PET-OMAD-S (machine-learned potential) predicts that Cs₃KCu₃Ag intermetallic [Pmm2, #25] has a volume of the unit cell of 287.7 Å³, a number of formula units Z of 1 and a volume per atom of 35.96 Å³. r2SCAN meta-GGA gives TiVMo6 [P4/mmm] a volume of the unit cell of 122.2 Å³ and a number of formula units Z of 1. r2SCAN meta-GGA predicts that Li2CdGe [Fm-3m] has a volume of the unit cell (Z = 4) of 259.5 Å³ and a volume per atom of 16.22 Å³. r2SCAN meta-GGA predicts that the ruthenium zinc boride Ru₂ZnB [P6̄m2, #187] has a volume of the unit cell of 47.72 Å³ and a number of atoms in the cell of 4. HSE06 hybrid DFT predicts that MgZnPtO4 [Imma] has a volume of the unit cell of 307.2 Å³ and a number of formula units Z of 4. r2SCAN+rVV10 predicts that the rubidium copper selenide Rb₃Cu₅Se₅ [P4/nmm, #129] has a volume of the unit cell of 584.5 Å³ and a number of atoms in the cell of 26. r2SCAN+rVV10 gives the barium gadolinium tin telluride Ba₂Gd₂Sn₃Te₈ [P2, #3] a volume of the unit cell of 544.8 Å³ and a number of formula units Z of 1. PET-OMat-S (machine-learned potential) predicts that Al3Co2 [P-3m1] has a volume of the unit cell (Z = 1) of 68.32 Å³. DFT (PBEsol) predicts that the magnesium lead tin sulfide Mg₂PbSnS₄ [P2/m, #10] has a volume of the unit cell of 169.6 Å³ and a number of atoms in the cell of 8. DFT (PBEsol) predicts that Mg₃In₂Ga₃ intermetallic [Immm, #71] has a volume of the unit cell of 325.0 Å³ and a number of atoms in the cell of 16. PET-OMat-S (machine-learned potential) gives the palladium manganese nickel sulfide Pd₆MnNiS₈ [P2/m, #10] a volume of the unit cell (16 atoms) of 278.2 Å³. PET-OMAD-S (machine-learned potential) predicts that the potassium gold iodide K₅AuI₄ [C2/m, #12] has a volume of the unit cell (20 atoms) of 833.7 Å³. r2SCAN meta-GGA gives tungsten phosphide (WP) [P6̄m2, #187] a volume of the unit cell of 28.94 Å³ and a number of formula units Z of 1. PET-OMAD-S (machine-learned potential) predicts that Cd4SSe2Te [Amm2] has a volume of the unit cell (16 atoms) of 458.9 Å³. PET-MAD-S 1.6 (machine-learned potential) gives Cs2HfBr6 [R-3m] a volume of the unit cell (hexagonal axes) of 975.6 Å³ and a number of formula units Z of 3. DFT (PBEsol) predicts that LaAg2SnGe [I4mm] has a volume of the unit cell of 219.8 Å³, a number of formula units Z of 2 and a volume per atom of 21.98 Å³. PET-OMat-S (machine-learned potential) predicts that VRuFeIn intermetallic [F4̄3m, #216] has a volume of the unit cell of 229.8 Å³, a number of formula units Z of 4 and a volume per atom of 14.36 Å³. r2SCAN meta-GGA gives the lithium ytterbium iridium oxide LiYb₂IrO₆ [P2₁/c, #14] a volume of the unit cell (20 atoms) of 220.8 Å³ and a volume per atom of 11.04 Å³. DFT (PBEsol) predicts that Nb2O5 [P2/m] has a volume of the unit cell (Z = 1) of 95.94 Å³ and a volume per atom of 13.71 Å³. r2SCAN, at 300 K with vibrations gives MnP-type NiSi [Pnma] a volume of the unit cell of 96.24 Å³ and a number of formula units Z of 4. r2SCAN+rVV10 predicts that YTeI [Pmmn, #59] has a volume of the unit cell (Z = 2) of 228.4 Å³. r2SCAN+rVV10 gives Li₂MgCdBi₂ intermetallic [P4̄m2, #115] a volume of the unit cell of 156.0 Å³ and a number of formula units Z of 1. DFT (PBEsol) predicts that the lanthanum tantalum platinum silicide La₂TaPt₄Si₃ [P4̄m2, #115] has a volume of the unit cell of 185.8 Å³ and a number of atoms in the cell of 10. DFT (PBEsol) predicts that Ga4AsSb3 [Amm2] has a volume of the unit cell of 433.1 Å³ and a number of formula units Z of 2. r2SCAN meta-GGA predicts that Y₂Co₃Zn₁₄ intermetallic [R3̄m, #166] has a volume of the unit cell (hexagonal axes, 57 atoms) of 847.0 Å³. r2SCAN meta-GGA gives Nb₂FeAu intermetallic [P4/mmm, #123] a volume of the unit cell of 64.36 Å³ and a number of formula units Z of 1. vdW-DF-cx predicts that KAlSiO4 [I-4] has a volume of the unit cell (14 atoms) of 216.8 Å³ and a volume per atom of 15.49 Å³. r2SCAN meta-GGA predicts that Ir3Pd9Al8Bi4 [P-42m] has a volume of the unit cell (Z = 1) of 414.5 Å³. DFT (PBEsol) predicts that HgMg2ZnSeTe3 [Amm2] has a volume of the unit cell of 487.2 Å³ and a number of formula units Z of 2. DFT (PBE) predicts that NH4Cl [P-43m] has a volume of the unit cell of 58.56 Å³ and a number of atoms in the cell of 6. DFT-LDA predicts that Y₂SbO₂ [I4/mmm, #139] has a volume of the unit cell of 185.1 Å³, a number of atoms in the cell of 10 and a volume per atom of 18.51 Å³. PBEsol+D3(BJ) predicts that LiBeP [R-3m] has a volume of the unit cell (hexagonal axes, Z = 6) of 229.0 Å³ and a volume per atom of 12.72 Å³.